Simulation summary

Compound & Symmetry & Theory & Result \\
\hline
YAl$_{3}$N$_{4}$ & P$\bar{4}$3m & rVV10 & cell volume 100.2 Å³; number of formula units Z 1 \\
Cs$_{3}$KO & P6$_{3}$/mmc & r2SCAN meta-GGA & cell volume 679.8 Å³; number of atoms in the cell 10 \\
NbMn$_{4}$Sn & F$\bar{4}$3m & r2SCAN meta-GGA & cell volume (Z = 4) 351.4 Å³ \\
LiFeHf2O6 & R3 & MACE-MPA-0 (machine-learned potential) & cell volume (hexagonal axes) 349.7 Å³; number of atoms in the cell 30 \\
MgPdBr$_{6}$ & R3 & vdW-DF-cx & cell volume (hexagonal axes) 657.1 Å³; number of formula units Z 3; volume per atom 27.38 Å³ \\
LiCdZn & Pnma & r2SCAN meta-GGA & cell volume (12 atoms) 201.0 Å³ \\
Ca$_{3}$Hg$_{3}$Sb$_{4}$ & Cm & r2SCAN meta-GGA & cell volume (20 atoms) 598.2 Å³ \\
rock-salt KCl & Fm-3m & r²SCAN+rVV10 & cell volume (8 atoms) 242.3 Å³ \\
Zr$_{3}$CN$_{2}$ & Immm & DFT (PBE) & cell volume (12 atoms) 149.4 Å³ \\
Li2NbSe2 & P-4m2 & WC & cell volume 105.2 Å³; number of atoms in the cell 5 \\
stolzite (lead tungstate) & - & PBE+U & cell volume 376.6 Å³; number of atoms in the cell 24; volume per atom 15.69 Å³ \\
CTAS (Ca$_{3}$Al$_{3}$Si$_{2}$TaO$_{14}$) & - & BEEF-vdW & cell volume (Z = 1) 284.9 Å³ \\
TlCoCl3 & P63/mmc & HSE06 hybrid DFT & cell volume 258.2 Å³; number of atoms in the cell 10; volume per atom 25.82 Å³ \\
CaAg2Ge & R-3m & DFT (PBEsol) & cell volume (hexagonal axes, 12 atoms) 252.0 Å³ \\
wurtzite magnesium oxide & P6$_{3}$mc & DFT-LDA & cell volume 45.51 Å³; number of formula units Z 2; volume per atom 11.38 Å³ \\
rhombohedral antimony & R$\bar{3}$m & PBE+D4 & cell volume (hexagonal axes) 178.1 Å³; number of atoms in the cell 6; volume per atom 29.69 Å³ \\